Task: estimate the r²SCAN with HSE06 band edges result for Na in an interstitial position (Na_{i}) in cubic scandium oxide (space group Ia-3) (remark: further charges may be stable).
Answer: zero phonon line (hole capture at charge 0) 4.92 eV, relaxation energy (hole capture at charge 0) 1.08 eV, mean phonon energy (hole capture at charge 0) 60 meV, lower bound on the Huang Rhys factor (hole capture at charge 0) 17.8, classical barrier to nonradiative capture (hole capture at charge 0) 3.43 eV and emission peak if radiative (hole capture at charge 0) 3.84 eV

Q: What does r2SCAN give for Cu5Ag4 (space group I4/m)?
A: The density of states within about 0.2 eV of the Fermi level is 0.299 states/eV per atom.

Task: estimate the r2SCAN result for potassium tetrachloroplatinate (space group P4/mmm).
Answer: elastic constant C33 25.97 GPa, elastic constant C44 8.24 GPa, Poisson's ratio (Hill average) 0.255, longitudinal speed of sound in a polycrystal 2.865 km/s, transverse speed of sound in a polycrystal 1.643 km/s and elastic Debye temperature 176.8 K

Q: What does r²SCAN + spin-orbit coupling give for electrons in the conduction band of C6H6CaCl2N2O (space group Pc)?
A: The highest power factor over relaxation time (300 K) is 5.1 ×10¹⁰ W/(m K² s).

Task: estimate the r²SCAN+rVV10 result for C12H12BiI3N2 (space group P-1).
Answer: bulk modulus 12 GPa

Q: What does r2SCAN give for MgCu2SnSSe3 (space group Cm)?
A: The hole mass (harmonic mean over directions) is 0.258 m_e.

Task: estimate the r2SCAN result for CaLa14Al (space group P4/mmm).
Answer: magnetic moment 0.00 μB/atom

Task: estimate the r2SCAN result for a random alloy of Nb0.25Gd0.75B2 (space group P6/mmm).
Answer: formation energy -0.58 eV/atom

Task: estimate the r2SCAN result for Sr2Ir4AlSi3 (space group P-4m2).
Answer: shear modulus 64.3 GPa, Young's modulus 168 GPa, Poisson ratio 0.31, density 9.85 g/cm³, hydrostatic bulk modulus 145 GPa and universal anisotropy index 0.18

Task: estimate the r²SCAN+rVV10 result for a-Sb0.36Te0.31Se0.33 (remark: a learned potential made the glass).
Answer: mean Born charge (Sb) 3.38 e, mean Born charge (Se) -2.35 e and mean Born charge (Te) -1.43 e

Q: What does DD-r²SCANH give for a neutral P interstitial (P_{i}) in CaTiP2O8 (space group C2/m) (36-atom cell) (remark: doubtful)?
A: The computed widest gap near the Fermi level is 2.886 eV.

Task: estimate the r²SCAN+rVV10 result for BiCl2F (space group Immm).
Answer: volume 25.3 Å³/atom